* Sr3SbBO3 [P6_3/mmc, hexagonal]: r²SCAN+rVV10 cell volume V 333.8 Å³, number of atoms in the cell 16, volume per atom 20.86 Å³
* MgZn2-type Ni3W2Si: DFT-PBE unit cell volume (12 atoms) 147.5 Å³
* Sr4SbBiO [I4mm, tetragonal]: DFT (LDA) unit cell volume 409.7 Å³, number of atoms in the cell 14
* TiMg2GeO6 [R3, rhombohedral]: DFT-r2SCAN cell volume V (hexagonal axes) 298.9 Å³, number of formula units Z 3
* Cu2Ca3O4Cl2 [I4/mmm, tetragonal]: DFT-r2SCAN conventional cell volume (Z = 2) 317.2 Å³, volume per atom 14.42 Å³
* Pb5Al6 [R-3c, rhombohedral]: DFT-r2SCAN unit cell volume (hexagonal axes, 66 atoms) 1786 Å³, volume per atom 27.06 Å³
* GeBr3 [C2/m, monoclinic]: HSE06+D3 cell volume (16 atoms) 547.2 Å³, volume per atom 34.20 Å³
* face-centered cubic Pt: DFT-PBE unit-cell volume 62.44 Å³, number of atoms in the cell 4
* InN [F-43m]: DFT-r2SCAN unit cell volume 124.7 Å³, number of formula units Z 4
* Sr2SiF8 [C2/m, monoclinic]: DFT-PBEsol unit-cell volume 309.3 Å³, number of formula units Z 2
* double perovskite TaYSr2O6: DFT-PBEsol unit cell volume 277.6 Å³, number of atoms in the cell 20
* SnCa2SrO [P4/mmm, tetragonal]: DFT (LDA) unit-cell volume (Z = 1) 112.7 Å³
* ScLaTeO6 [P312, trigonal]: DFT-r2SCAN conventional cell volume 126.9 Å³, number of formula units Z 1
* LuYB4C4 [P4/m, tetragonal]: DFT-PBEsol unit cell volume 97.24 Å³, number of atoms in the cell 10
* Nb3Ti2CN4 [Immm, orthorhombic]: SevenNet-0 (machine-learned potential) unit-cell volume 211.0 Å³, number of formula units Z 2
* HfP2S6 [R3, rhombohedral]: r²SCAN+rVV10 unit-cell volume (hexagonal axes) 627.8 Å³, number of atoms in the cell 27